Formula  Symmetry  Functional  Result
SrRhAlSi2  I-4m2, tetragonal  r²SCAN  mean Bader charge (Sr) 1.32 e; mean Bader charge (Rh) -1.07 e; mean Bader charge (Al) 1.89 e; mean Bader charge (Si) -1.07 e
Ca2Rh5ZnP2  P4/mbm, tetragonal  r²SCAN  mean Bader charge (Ca) 1.34 e; mean Bader charge (Rh) -0.48 e; mean Bader charge (Zn) 0.20 e; mean Bader charge (P) -0.24 e
W2CoPt8  C2/m, monoclinic  r²SCAN  mean Bader charge (W) 1.24 e; mean Bader charge (Co) 0.71 e; mean Bader charge (Pt) -0.40 e
BaHfRuO6  P312, trigonal  r²SCAN  mean Bader charge (Ba) 1.71 e; mean Bader charge (Hf) 2.68 e; mean Bader charge (Ru) 2.26 e; mean Bader charge (O) -1.11 e
NpHBr2  P63/mmc, hexagonal  r2SCAN+rVV10  mean Bader charge (Np) 1.87 e; mean Bader charge (H) -0.59 e; mean Bader charge (Br) -0.64 e
ZrPt9Ga2  P4/mmm, tetragonal  r²SCAN  mean Bader charge (Zr) 1.96 e; mean Bader charge (Pt) -0.43 e; mean Bader charge (Ga) 0.97 e
lead bismuth oxyiodide  Cmcm, orthorhombic  r²SCAN  mean Bader charge (Pb) 1.32 e; mean Bader charge (Bi) 1.82 e; mean Bader charge (O) -1.24 e; mean Bader charge (I) -0.65 e
Ba4PdRe2O12  C2/m, monoclinic  r²SCAN  mean Bader charge (Ba) 1.63 e; mean Bader charge (Pd) 0.97 e; mean Bader charge (Re) 3.04 e; mean Bader charge (O) -1.13 e
BaAsSe3  Pna21, orthorhombic  r2SCAN+rVV10  mean Bader charge (Ba) 1.48 e; mean Bader charge (As) 0.52 e; mean Bader charge (Se) -0.67 e
Bi3Te2Se  P-3m1, trigonal  r2SCAN+rVV10  mean Bader charge (Bi) 0.61 e; mean Bader charge (Te) -0.55 e; mean Bader charge (Se) -0.72 e
Tm6Ni2Sn  Immm  r²SCAN  mean Bader charge (Tm) 1.01 e; mean Bader charge (Ni) -1.97 e; mean Bader charge (Sn) -2.15 e
Hf3Ni2PdAl3  P-62m, hexagonal  r²SCAN  mean Bader charge (Hf) 1.53 e; mean Bader charge (Ni) -2.25 e; mean Bader charge (Pd) -3.19 e; mean Bader charge (Al) 1.03 e
Ti8Ga2C3N3  P-3m1, trigonal  r²SCAN  mean Bader charge (Ti) 1.65 e; mean Bader charge (Ga) -0.97 e; mean Bader charge (C) -1.90 e; mean Bader charge (N) -1.86 e
SrGdCuTe2Se  Cmcm, orthorhombic  r2SCAN+rVV10  mean Bader charge (Sr) 1.50 e; mean Bader charge (Gd) 1.76 e; mean Bader charge (Cu) 0.22 e; mean Bader charge (Te) -1.13 e; mean Bader charge (Se) -1.21 e
Sr2BeHfS5  Cmc21  r²SCAN  mean Bader charge (Sr) 1.55 e; mean Bader charge (Be) 1.68 e; mean Bader charge (Hf) 2.28 e; mean Bader charge (S) -1.41 e
ScNi5Zn7  Imm2, orthorhombic  r²SCAN  mean Bader charge (Sc) 1.62 e; mean Bader charge (Ni) -0.40 e; mean Bader charge (Zn) 0.06 e
Mn5CrO12  C2/m, monoclinic  r2SCAN+U+rVV10  mean Bader charge (Mn) 1.99 e; mean Bader charge (Cr) 2.07 e; mean Bader charge (O) -1.00 e
Fe5O8  C2/m, monoclinic  r2SCAN+U  mean Bader charge (Fe) 1.92 e; mean Bader charge (O) -1.20 e
CsRbGeTeS2  C2/m  r2SCAN+rVV10  mean Bader charge (Cs) 0.80 e; mean Bader charge (Rb) 0.82 e; mean Bader charge (Ge) 1.15 e; mean Bader charge (Te) -0.79 e; mean Bader charge (S) -0.99 e
Pd2Ag3Au  P-3m1, trigonal  r²SCAN  mean Bader charge (Pd) -0.09 e; mean Bader charge (Ag) 0.15 e; mean Bader charge (Au) -0.28 e
vanadium diselenide  Fmm2, orthorhombic  r2SCAN+rVV10  mean Bader charge (V) 1.36 e; mean Bader charge (Se) -0.68 e
Cu13Al3  Amm2  r²SCAN  mean Bader charge (Cu) -0.36 e; mean Bader charge (Al) 1.55 e
Ba2Pt4In3Ge  P-4m2, tetragonal  r²SCAN  mean Bader charge (Ba) 1.33 e; mean Bader charge (Pt) -1.14 e; mean Bader charge (In) 0.58 e; mean Bader charge (Ge) 0.14 e
LaSnTe  P4/nmm, tetragonal  r2SCAN+rVV10  mean Bader charge (La) 1.59 e; mean Bader charge (Sn) -0.46 e; mean Bader charge (Te) -1.13 e
Ba2PdP3  P21/c, monoclinic  r2SCAN+rVV10  mean Bader charge (Ba) 1.33 e; mean Bader charge (Pd) -0.48 e; mean Bader charge (P) -0.72 e
Cs4HClF2  P2/m, monoclinic  r2SCAN+rVV10  mean Bader charge (Cs) 0.85 e; mean Bader charge (H) -0.77 e; mean Bader charge (Cl) -0.84 e; mean Bader charge (F) -0.89 e
C5H5N5O2  P-1, triclinic  r2SCAN+rVV10  mean Bader charge (C) 0.65 e; mean Bader charge (H) 0.12 e; mean Bader charge (O) -0.53 e; mean Bader charge (N) -0.57 e
Ti3PtN  R-3c, rhombohedral  r²SCAN  mean Bader charge (Ti) 1.53 e; mean Bader charge (Pt) -2.63 e; mean Bader charge (N) -1.96 e
LiBiGe2O6  C2/c, monoclinic  r²SCAN  mean Bader charge (Li) 0.91 e; mean Bader charge (Bi) 2.02 e; mean Bader charge (Ge) 2.50 e; mean Bader charge (O) -1.32 e
Fr2LiPuBr6  Fm-3m  r2SCAN+U  mean Bader charge (Fr) 0.87 e; mean Bader charge (Li) 0.92 e; mean Bader charge (Pu) 1.93 e; mean Bader charge (Br) -0.77 e
MgCo5Ga4  P4/mmm  r²SCAN  mean Bader charge (Mg) 1.57 e; mean Bader charge (Co) -0.53 e; mean Bader charge (Ga) 0.27 e
Nb6FeRu  I4/mmm, tetragonal  r²SCAN  mean Bader charge (Nb) 0.32 e; mean Bader charge (Fe) -0.54 e; mean Bader charge (Ru) -1.41 e